When Ir2MoIn (space group P4/mmm) is calculated with PBEsol+DMFT, the electronic specific-heat coefficient γ is 5.008 mJ/(mol K²).
We ran PBEsol+DMFT on ordered Zr0.5Ti0.5Si (space group Amm2) and found that its electronic specific-heat coefficient γ is 1.766 mJ/(mol K²).
When NiCo2Pt6Mg3 (space group C2/m) is calculated with PBEsol+DMFT, the electronic specific-heat coefficient γ is 149.0 mJ/(mol K²).
We ran PBEsol+DMFT on Zr3Ti5N4 (space group Imm2) and found that its electronic specific-heat coefficient γ is 15.64 mJ/(mol K²).
When W4V2CN5 (space group P3m1) is calculated with PBEsol+DMFT, the electronic specific-heat coefficient γ is 19.34 mJ/(mol K²).
We ran PBEsol+DMFT on Rh2TiSi (space group I4/mmm) and found that its electronic specific-heat coefficient γ is 4.000 mJ/(mol K²).
When Hf5AlRh4 (space group P4/mmm) is calculated with PBEsol+DMFT, the electronic specific-heat coefficient γ is 19.06 mJ/(mol K²).
We ran PBEsol+DMFT on VSe (space group P-6m2) (on the lattice of TiSe) and found that its electronic specific-heat coefficient γ is 14.908 mJ/(mol K²).
When AlFe4Si3 (space group P4/mmm) is calculated with PBEsol+DMFT, the electronic specific-heat coefficient γ is 8.896 mJ/(mol K²).
We ran PBEsol+DMFT on Al8Pt4IrCo (space group C2/m) (ε_biax = -2.4% in the (010) plane) and found that its electronic specific-heat coefficient γ is 5.49 mJ/(mol K²).
When Pd2PtTi (space group P4/mmm) is calculated with PBEsol+DMFT, the electronic specific-heat coefficient γ is 2.468 mJ/(mol K²).
When the (11-20) Al4NiCo2 surface (space group R3m) (film thickness 4.1 Å) is calculated with PBEsol+DMFT, the electronic specific-heat coefficient γ is 105.98 mJ/(mol K²).
When Pt4IrCo (space group C2/m) is calculated with PBEsol+DMFT, the electronic specific-heat coefficient γ is 60.24 mJ/(mol K²).
When Nb4NiAs (space group P4/mcc) is calculated with PBEsol+DMFT, the electronic specific-heat coefficient γ is 13.536 mJ/(mol K²).
We ran PBEsol+DMFT on a (10-10)-oriented film of NiCoGe (about 11 Å thick, orientation given in the ordered crystal's axes, with iridium in place of the outermost cobalt) and found that its electronic specific-heat coefficient γ is 8.976 mJ/(mol K²).
When Hf5Ti2N3 (space group R-3m) is calculated with PBEsol+DMFT, the electronic specific-heat coefficient γ is 17.23 mJ/(mol K²).
When AlWTi2 (space group P4/mmm) is calculated with PBEsol+DMFT, the electronic specific-heat coefficient γ is 6.024 mJ/(mol K²).
When VTiMo2Se8 (space group Pmm2) is calculated with PBEsol+DMFT, the electronic specific-heat coefficient γ is 19.63 mJ/(mol K²).
When Ni3Co2 (space group I4/mmm) is calculated with PBEsol+DMFT, the electronic specific-heat coefficient γ is 104.30 mJ/(mol K²).
We ran PBEsol+DMFT on NbWTa2C4 (space group Cmmm) and found that its electronic specific-heat coefficient γ is 6.944 mJ/(mol K²).
We ran PBEsol+DMFT on CoTa4Ti5 (space group P4/mmm) and found that its electronic specific-heat coefficient γ is 42.58 mJ/(mol K²).
When the (110) Al3CuCo2 surface (space group P4/mmm) (film thickness 6.0 Å) is calculated with PBEsol+DMFT, the electronic specific-heat coefficient γ is 19.428 mJ/(mol K²).
When Pt5TiP (space group P4/mmm) (same cell size and shape as ScPt5P) is calculated with PBEsol+DMFT, the electronic specific-heat coefficient γ is 11.326 mJ/(mol K²).
We ran PBEsol+DMFT on Al3Fe4Mn (space group P4/mmm) (uniaxially strained by +2% along [001]) and found that its electronic specific-heat coefficient γ is 58.720 mJ/(mol K²).